DFT results

* AlGa3N2As2 in Cm: SevenNet-0 (machine-learned potential) unit-cell volume 280.8 Å³, number of atoms in the cell 16